DFT results

Y2Bi2O7 in Cm
functional: r2SCAN
Raman shift Δν̃ of the most intense peak: 624 cm-1
percentage share of the strongest Raman line in the spectrum's area: 22
Raman efficiency of the strongest peak: 1200 ×10⁻⁹ per cm per sr
total Raman efficiency S_tot: 5400 ×10⁻⁹ per cm per sr
mean ε∞: 5.08

TaV3Mo8 in Cmmm
functional: r2SCAN
mean atoms-in-molecules (AIM) basin volume for Ta: 14.8 Å3
mean atoms-in-molecules (AIM) basin volume for V: 11.6 Å3
mean atoms-in-molecules (AIM) basin volume for Mo: 16.6 Å3

PbGaAlTe4 in P4/nbm
functional: HSE06
remark: without LO-TO splitting
highest optical phonon frequency at Γ: 340 cm-1

TiCuZn in P-6m2
functional: r2SCAN
unscreened Drude plasma frequency ħω_p: 4.40 eV
minimum Drude plasma frequency over polarization directions: 2.55 eV
lowest plasmon excitation energy: 15.26 eV
−ε1/ε2 at 633 nm: 0.53
percentage of solar radiation absorbed by an opaque slab: 37 %
T_lum (film thickness 10 nm): 24 %

SnGe5Si8 in Imm2, point defect As_Ge (site 3 of 5), 1 out of 10
functional: LDA
calculated largest eigenvalue gap in the neighborhood of the Fermi level: 0.209 eV
calculated E_gap (HOMO-LUMO): 0.000 eV

LiB(OH)4 in Pbca
functional: r2SCAN
remark: without LO-TO splitting
highest optical phonon frequency at Γ: 3620 cm-1

Ga2AlPAs2 in Imm2
functional: GW (G₀W₀@r2SCAN)
calculated bandgap: 1.92 eV

Mg2Ag2Zn5Al in P4/mbm
functional: r2SCAN
partial DOS of Ag 4d states at EF per eV and Ag atom: 0.027
partial DOS of Zn 3d states at EF per eV and Zn atom: 0.006
partial DOS of Al 3p states at EF per eV and Al atom: 0.31

La2Si4CN6 in Pnma
functional: r2SCAN
electron m* (∥ b): 0.74 m_0
electron m* (∥ a): 1.7 m_0
electron effective mass along the c axis: 4.5 m_0

FeNiP in P-62m
functional: HSE06
DOS within ~0.2 eV of EF: 0.208 states/eV per atom
spin polarization ratio near the Fermi energy: 40.96 %
highest spin magnetic moment among all atomic sites: 3.212 Bohr magnetons

CeIrAl in Pnma
functional: r2SCAN
mean atoms-in-molecules (AIM) basin volume for Ce: 19.3 Å3
mean atoms-in-molecules (AIM) basin volume for Ir: 30.8 Å3
mean atoms-in-molecules (AIM) basin volume for Al: 9.0 Å3

SrY3In4 in P4/mmm, neutral point defect Y_Sr, supercell size: 32 atoms, reference: pure elements
functional: r2SCAN
E_form: -0.34 eV